Simulation summary

ScAu on top of diamond(100) by r²SCAN with HSE06 band edges (remark: this method failed its lab check) -> n-type Schottky barrier 4.37 eV, p-type Schottky barrier 0.93 eV